DFT results

| compound | symmetry | theory | magnetic moment [μB/formula unit] |
|---|---|---|---|
| KReO$_3$ | Cmmm | r²SCAN | 0.00 |